Simulation summary

crystal  space group  theory  electrons' onset of fast impact ionisation by G0W0 [eV]  calculated band gap by G0W0, as the ionisation rates use it [eV]  holes' onset of fast impact ionisation by G0W0 [eV]  lifetime of electrons 15 eV above the conduction bottom by G0W0 [fs]
ZrSnF$_{6}$  Cmme, no. 67  G0W0@r2SCAN  8.73  7.02  20.2  1.52